First-principles data

Task: estimate the r2SCAN meta-GGA result for Ga5Mn2Ta in I4/mmm, no. 139.
Answer: electron occupation of the 5d subshell per tantalum atom 4.3, Ta 5d-band center vs. EF (occupied states) -2.97 eV, electron occupation of the 3d subshell per manganese atom 5.8, Mn 3d-band center vs. EF (occupied states) -2.55 eV, electron occupation of the 4s subshell per gallium atom 1.0 and Ga 4s-band center vs. EF (occupied states) -7.45 eV